Simulation summary

Compound	Symmetry	System	Method	Remark	Result
BaBiNbO6Pd	R3	(2-1-13) face	r²SCAN	may be polar	surface energy 0.74 J/m²
high-pressure orthorhombic FeP4	-	for T = 600 K	r²SCAN	-	median free path (heat carriers) 29 nm; median speed (heat carriers) 4.5 km/s; median lifetime (heat carriers) 6.5 ps